{"compound": "PbGeSi4", "space_group": "Cm", "method": "LDA", "unit cell volume [Å³]": 266.4, "number of atoms in the cell": 12, "volume per atom [Å³]": 22.20}
{"compound": "MgSnN2", "space_group": "Cm", "method": "r2SCAN", "cell volume (Z = 4) [Å³]": 223.7}
{"compound": "PtCo2Ir2Al5", "space_group": "Cm", "method": "MACE-MPA-0 (machine-learned potential)", "remark": "doubtful", "unit-cell volume (Z = 2) [Å³]": 263.7}
{"compound": "Cu3In2AlO6", "space_group": "P-3m1", "method": "PBEsol", "cell volume (12 atoms) [Å³]": 149.0}
{"compound": "Lu4O4HF3", "space_group": "Pm", "method": "r2SCAN", "unit cell volume [Å³]": 147.1, "number of formula units Z": 1}
{"compound": "KCN", "space_group": "P1", "method": "r2SCAN", "unit cell volume (12 atoms) [Å³]": 219.2}
{"compound": "NaLiHgSiSe4", "space_group": "I-4", "method": "PBEsol+D3(BJ)", "unit cell volume (Z = 2) [Å³]": 396.7}
{"compound": "MgCaO2", "space_group": "R-3m", "method": "LDA+U", "unit cell volume (hexagonal axes, 12 atoms) [Å³]": 132.4}
{"compound": "LuCuGa", "space_group": "P63/mmc", "method": "HSE12s+SOC", "volume of the conventional unit cell (Z = 2) [Å³]": 112.0}
{"compound": "Ba2BiTaO6", "space_group": "R-3", "method": "CHGNet 0.3.0 (machine-learned potential)", "volume of the conventional unit cell (hexagonal axes) [Å³]": 488.9, "number of atoms in the cell": 30}
{"compound": "AgRhTe2", "space_group": "R-3m", "method": "r2SCAN", "cell volume V (hexagonal axes) [Å³]": 329.3, "number of atoms in the cell": 12, "volume per atom [Å³]": 27.44}
{"compound": "Hf16AgC12S8", "space_group": "R3m", "method": "r2SCAN", "unit-cell volume (hexagonal axes) [Å³]": 1780, "number of formula units Z": 3, "volume per atom [Å³]": 16.04}